RbAl2F6 (R-3m) by DFT-r2SCAN -> volume of the unit cell (hexagonal axes) 779.2 Å³, number of formula units Z 6
Ti2S (P63/mmc) by PET-MAD-S 1.6 (machine-learned potential) -> volume of the unit cell 96.33 Å³, number of formula units Z 2
Ti3Co4Zn (R-3m) by DFT-r2SCAN -> volume of the unit cell (hexagonal axes, 24 atoms) 304.3 Å³
Cd2TeSe (P3m1) by DFT-PBEsol -> volume of the unit cell (4 atoms) 124.7 Å³